Computed values

Calculations on C on As's site in Mg3As2 (space group Ia-3) (site 8a at 0 0 0) with r²SCAN with HSE06 band edges (remark: further charges may be stable) yield an unpaired electron count at charge 0 of 1 and an unpaired electron count at charge -1 of 0.00.
Calculations on Ag5Br6 (space group C2/m) with r²SCAN+rVV10 yield a ħω_p (intraband, unscreened) of 1.83 eV, a minimum unscreened plasma energy over polarizations of 0.56 eV, an energy of the lowest plasmon mode of 1.56 eV, a width of the transparency window above the plasmon of 2.15 eV, a solar absorptance αs (opaque) of 70 % and a T_lum (film thickness 10 nm) of 97 %.
With r2SCAN, we obtain for MgCN₂ (space group No. 166) a lowest zone-center optical phonon frequency (negative if imaginary) of 261.3 1/cm, an isotropic average of the lattice thermal conductivity tensor at 300 K of 27.80 W/(m·K), a phonon thermal conductivity κph in the plane normal to c at 300 K of 26.11 W/(m·K) and an isotropic average of the lattice thermal conductivity tensor at 300 K in the absence of isotopic disorder of 28.91 W/(m·K).
With r2SCAN, we obtain for brannerite-type ZnV₂O₆ a C44 of 49.3 GPa, a C55 of 45.5 GPa, a C66 of 52.3 GPa, a C15 of -20.9 GPa, a C25 of -53.2 GPa and a C35 of -50.2 GPa.
Calculations on NdSmO2(O2) (space group Cm) with r2SCAN (remark: 4f levels left out) yield a calculated band gap of 4.1 eV.
Calculations on Cu4CdZnSn2S8 (space group P-42m) with r²SCAN+rVV10 yield a net magnetic moment μ of 0.0 μB per atom.
Calculations on Im-3m Nb(110) on C2/c Ta2O5(110), fit 3 with r²SCAN+rVV10 (remark: this method failed a lab check: work of separation) yield a work of interfacial separation of 1.93 J m-2.
With r2SCAN, we obtain for olivine-type NaErGeO₄ an average Bader charge of Na of 0.88 e, an average Bader charge of Er of 2.25 e, an average Bader charge of Ge of 2.41 e and an average Bader charge of O of -1.39 e.
With vdW-DF3-opt2, we obtain for W₂AlGaS₈ (space group No. 8) a ΔEf of -0.7 eV/atom.
Calculations on glassy Hf₂₃.₇La₆.₆Al₂.₄Zr₂.₁O₆₅.₂ with r²SCAN+rVV10 (remark: a learned potential made the glass) yield a density ρ of 8.291 g/cm3, an elastic modulus (E) of 130.812 GPa, an average cation coordination number of 6.426, an average bond length of 2.179 Å and an energy of formation ΔEf of -3.711 eV/atom.
With r2SCAN, we obtain for HfCo₄Sn (space group No. 216) a position of the reflectivity dip of 460 nm and a reflectance at the dip minimum of 52 %.
Calculations on Li₃Pm₂TmSe₆ (space group No. 12) with r2SCAN (remark: 4f levels left out) yield an energy above the ground-state hull of 4 meV atom⁻¹ and a density ρ of 5.52 g/cm3.
With r²SCAN+rVV10, we obtain for P4/nmm BaZrN₂(001) with a Fm3̄m LiI(100) overlayer a work of interfacial separation of 0.675 J m-2, a shortest distance across the interface of 2.17 Å and an interface dipole potential step ΔV of 3.60 eV.
With r²SCAN+rVV10, we obtain for Rb2Cu2AuBr6 (space group C2/m) a ΔEf of -0.9 eV/atom.
Calculations on CS14 (space group R-3m) (at 1 GPa) with r²SCAN+D3(BJ) (remark: without LO-TO splitting) yield a top zone-centre optical mode of 1552 1/cm.
With r2SCAN, we obtain for Na₃CrMo₂O₆ (space group No. 12) (remark: not the ground state) a V/N of 10 Å³ per atom.
With PET-OMAD-S (machine-learned potential), we obtain for Cd₃Pt₄Li (space group No. 139) (remark: without LO-TO splitting) a top zone-centre optical mode of 340 1/cm.
With r2SCAN, we obtain for HfZr₂IrCu₂Al₃ (space group No. 38) a ħω_p (intraband, unscreened) of 2.99 eV, a minimum unscreened plasma energy over polarizations of 2.51 eV, an energy of the lowest plasmon mode of 16.46 eV, a solar absorptance αs (opaque) of 46 %, a T_lum (film thickness 10 nm) of 26 % and a spectral extent of optical hyperbolicity of 0.00 eV.
With r²SCAN with HSE06 band edges, we obtain for N on O's site in Ca3SiO (space group Pnma) (remark: Its formation energy is below zero at every Fermi level, so either the crystal takes up this defect in bulk, or a competing phase that would limit it isn't listed) an ε(0/−1) − Ev of 0.00 eV and an Ec − ε(0/−1) of 0.61 eV.
With HSE06, we obtain for Sc₂Sn₃Br₁₂ (space group No. 230) a calculated minimum direct band gap of 3.51 eV and a calculated band gap including spin-orbit coupling of 3.28 eV.
With r2SCAN, we obtain for Ti₄Fe₂O (space group No. 227) a relative change in magnetic moment per unit volumetric strain, (dM/M)/(dV/V) of 2.54 and an inverse volume compressibility of 159 GPa.
With r2SCAN, we obtain for the (310) facet of Mn₃SnC (space group No. 221) an E_vac − EF of 4.2 eV.
With r²SCAN+U+rVV10, we obtain for Mn₃Cl₇F (space group No. 8) an average Bader charge of Mn of 1.59 e, an average Bader charge of Cl of -0.57 e and an average Bader charge of F of -0.82 e.
With r2SCAN, we obtain for SrPd₇Sn₂P₂ (space group No. 12) a ħω_p (intraband, unscreened) of 3.99 eV, a minimum unscreened plasma energy over polarizations of 2.79 eV, an energy of the lowest plasmon mode of 12.94 eV, a localised surface plasmon Q factor (−ε1/ε2) for 633 nm light of 0.08, a solar absorptance αs (opaque) of 45 % and a T_lum (film thickness 10 nm) of 35 %.